compound, symmetry, system, theory, remark, trap level E_t − E_v (2+/0) [eV], trap depth E_c − E_t (2+/0) [eV], trap level E_t − E_v (0/2−) [eV], trap depth E_c − E_t (0/2−) [eV]
orthorhombic barium aluminum sulfide BaAl4S7, Pmn21, S self-interstitial, HSE06, further charges may be stable, 0.78, 3.37, 2.69, 1.46